At the r²SCAN level, HoCuSb2 (P4/nmm) (remark: 4f moments left out) shows a magnetic moment per formula unit of 0.00 μB.
At the r²SCAN level, CaPa2HfO8 (P-42m) shows a magnetic moment per formula unit of 0.00 μB.
According to revTPSS, Heusler Co2FeGe (Fm-3m) has a magnetic moment per formula unit of 5.8 μB.
According to r²SCAN, Hf6Zr3N (Cmc2_1) has a magnetic moment per formula unit of 0.00 μB.
According to r²SCAN+rVV10, LiCaYMg3N4 (P1) has a magnetic moment per formula unit of 0.00 μB.
According to r²SCAN, K2CrMoN4 (P1) has a magnetic moment per formula unit of 0.00 μB.
According to r²SCAN, Al2IrO6 (P321) has a magnetic moment per formula unit of 0.00 μB.
According to r²SCAN, Tl-1212 TlSr2YCu2O7 has a magnetic moment per formula unit of 0.00 μB.
At the r²SCAN+rVV10 level, (PCl3)(POCl3) (P-1) shows a magnetic moment per formula unit of 0.00 μB.
At the r²SCAN level, OsSi2S2 (P21/c) shows a magnetic moment per formula unit of 0.00 μB.
At the PBE level, HfMoN2F2 (P-4m2) (remark: another spin order may be lower) shows a magnetic moment per formula unit of 1.97 μB.
At the r²SCAN level, KBaMgGaSe4 (I-4) shows a magnetic moment per formula unit of 0.00 μB.
According to r²SCAN, GdNi4Cd (F-43m) has a magnetic moment per formula unit of 6.25 μB.
According to r²SCAN+rVV10, Ca3YbSb3 (Cc) has a magnetic moment per formula unit of 0.00 μB.
According to r²SCAN+U, AgMnF6 (P-1) has a magnetic moment per formula unit of 2.0 μB.
At the optB88-vdW level, Nb3WCo2 (P4/mmm) (remark: doubtful: the result may owe much to the strain of another method's geometry; another spin order may be lower) shows a magnetic moment per formula unit of 2.95 μB.
At the N12 level, Mn4Ni5PdCu2 (I4mm) (remark: another spin order may be lower) shows a magnetic moment per formula unit of 17.35 μB.
At the r²SCAN+rVV10 level, TlLaSe2 (Fd-3m) shows a magnetic moment per formula unit of 0.00 μB.
At the r²SCAN+D4 level, Zr3Te4F4 (P3m1) shows a magnetic moment per formula unit of 0.00 μB.
According to r²SCAN, CuGaO3 (R-3m) has a magnetic moment per formula unit of 0.00 μB.
At the r²SCAN level, Co2MnGe (Fm-3m) shows a magnetic moment per formula unit of 5.02 μB.
According to HSE06, Mg6VO8 (Fm-3m) has a magnetic moment per formula unit of 0.00 μB.
According to r²SCAN, RbBa2Ta3O10 (I4mm) has a magnetic moment per formula unit of 0.00 μB.
According to r²SCAN+rVV10, CuHgCdInS4 (I-4) has a magnetic moment per formula unit of 0.00 μB.
At the r²SCAN level, Ta7Fe3B8 (P6/mmm) shows a magnetic moment per formula unit of 2.01 μB.
At the r²SCAN+rVV10 level, Y3CuAs2O2 (Cmmm) shows a magnetic moment per formula unit of 0.00 μB.
At the r²SCAN level, ThNi2B6 (Immm) shows a magnetic moment per formula unit of 0.00 μB.
At the rev-vdW-DF2 level, bixbyite gadolinium oxide shows a magnetic moment per formula unit of 0.00 μB.
According to r²SCAN, BaCa2Al (P4mm) has a magnetic moment per formula unit of 0.29 μB.
At the r²SCAN level, Mn13Si2 (P-1) (remark: the magnetic order is undecided) shows a magnetic moment per formula unit of 0.00 μB.
At the r²SCAN+U level, bismuth nickelate (BiNiO3) (P2_1/m) shows a magnetic moment per formula unit of 0.00 μB.
At the r²SCAN level, BaLa12Sn2TcO24 (R-3) (remark: the magnetic order is undecided) shows a magnetic moment per formula unit of 1.00 μB.